First-principles data

At the SevenNet-0 (machine-learned potential) level, cubic O2PbSnZn6 [Fm-3m] shows a unit cell volume (Z = 4) of 667.8 Å³.